At the r2SCAN+rVV10 level, a (01-13) slab of Y3Zr2N4 (space group P-3m1, No. 164) shows a γ_surf of 1.45 J/m². According to r2SCAN, a (332) slab of Ca3Cu4Zn4 (space group I-43m, No. 217) has a γ_surf of 1.06 J/m². According to r2SCAN, the (30-1) surface of Fe6SiB (space group P21/m) has a γ_surf of 2.20 J/m². At the HSE06 level, a (10-10) slab of MgLaAu4Zn2 (space group R-3m, No. 166) (slab thickness = 6.4 Å) (remark: doubtful: it includes the strain energy of another functional's geometry) shows a γ_surf of 0.96 J/m². According to r2SCAN+rVV10, a (103) slab of SrIn2I8 (space group I422, No. 97) (remark: may be polar) has a γ_surf of 0.12 J/m². At the r2SCAN level, the (001) surface of Ba5Zr4O12 (space group I4/mmm) shows a γ_surf of 0.56 J/m². At the r2SCAN level, a (112) slab of Zr2CoAl8 (space group P4/mmm, No. 123) (spin polarization neglected) shows a γ_surf of 1.56 J/m². According to r2SCAN, a (021) slab of Ir2Zn2B (space group Cmcm, No. 63) has a γ_surf of 1.64 J/m². According to r2SCAN, a (311) slab of HfMnFe4 (space group F-43m, No. 216) has a γ_surf of 2.28 J/m². At the r2SCAN+SOC level, a (11-20) slab of titanium monoselenide (TiSe) (space group P-6m2, No. 187) (slab thickness = 6.7 Å) (remark: doubtful: it includes the strain energy of another functional's geometry) shows a γ_surf of 1.23 J/m². At the r2SCAN level, a (40-1) slab of Co3Si5 (space group C2/m, No. 12) (spin polarization neglected) shows a γ_surf of 1.63 J/m². According to r2SCAN+rVV10, a (001) slab of Y3Te2Se2 (space group C2/m, No. 12) has a γ_surf of 0.53 J/m². According to r2SCAN, the (103) surface of Pd2AuAl (space group P4/mmm) has a γ_surf of 1.44 J/m². According to r2SCAN, a (10-1) slab of Rb3ReO5 (space group P21, No. 4) has a γ_surf of 0.17 J/m². According to r2SCAN+U, a (11-3) slab of Y2CoCrO6 (space group P21/c, No. 14) (terminated by 3 O over O) has a γ_surf of 1.67 J/m². According to PBEsol, a (11-20) slab of Ti2In2N (space group R-3m, No. 166) (slab thickness = 10.9 Å) has a γ_surf of 1.46 J/m². According to r2SCAN, the (2-1-13) surface of Ba3Ti14N21 (space group R3) has a γ_surf of 1.24 J/m². At the r2SCAN level, the (110) surface of YZr2N3 (space group I4/mmm) (ending in YZr2N3 over YZr2N3) shows a γ_surf of 1.34 J/m². At the r2SCAN+rVV10 level, the (20-1) surface of CuIn2VSe4 (space group C2) shows a γ_surf of 0.18 J/m². According to r2SCAN, a (01-14) slab of SrCu2GeS4 (space group P3221, No. 154) has a γ_surf of 0.60 J/m². At the r2SCAN level, the (112) surface of CuMnS2 (space group I-42d) shows a γ_surf of 0.57 J/m². At the r2SCAN level, a (11-22) slab of Sc2Fe3Si (space group P63/mmc, No. 194) shows a γ_surf of 2.03 J/m². At the r2SCAN+rVV10 level, the (100) surface of double perovskite Ba2MgWO6 (space group Fm-3m) shows a γ_surf of 1.52 J/m². At the r2SCAN level, a (1-10) slab of BaFe2IrO6(O2) (space group P-1, No. 2) (terminated by O over O) shows a γ_surf of 0.60 J/m².